First-principles data

Calculations on AgBS₂ (space group P2₁) with HSE06 yield a clamped-ion dielectric permittivity ε(∞) of 5.51, a refractive index of 2.35, a n_max − n_min of 0.340, a sub-gap reflectivity R of 0.162 and an αel of 11.0 Å³ per formula unit.

Calculations on NaCl-type ILi with HSE06+D3 yield a clamped-ion dielectric permittivity ε(∞) of 4.13. In the lab, it shows an electronic permittivity of 3.8.

Calculations on Ca₂Nb₂O₇ (space group C2/m) with r²SCAN yield a clamped-ion dielectric permittivity ε(∞) of 3.37, an ε_ion of 7.66, a refractive index of 1.84, a n_max − n_min of 0.102, a sub-gap reflectivity R of 0.087 and an αel of 18.5 Å³ per formula unit. In the lab, Ca2Nb2O7 (P21) shows a refractive index of 2.16 (single crystal, middle principal value).

Calculations on Nb₂O₅ (space group C2) with HSE06 yield a clamped-ion dielectric permittivity ε(∞) of 5.68, a refractive index of 2.38, a n_max − n_min of 0.376, a sub-gap reflectivity R of 0.167 and an αel of 11.6 Å³ per formula unit. When Nb2O5 (B, C2/c) is measured, the refractive index is 2.64 (at 632.8 nm).